First-principles data

We ran DFT-r2SCAN on K2NiF4-type Rb2MgF4 and found that its formation enthalpy is -3.37 eV per atom.

When tetragonal Au2 Ge2 Y1 in I4/mmm is calculated with DFT-r2SCAN, the formation enthalpy is -0.49 eV per atom.

We ran DFT-r2SCAN on Ba2In2Sn3 in C2/m and found that its formation enthalpy is -0.55 eV per atom.

We ran r²SCAN+D3(BJ) on orthorhombic Ag1 As1 O4 Zn1 in Cmcm and found that its formation enthalpy is -1.21 eV per atom.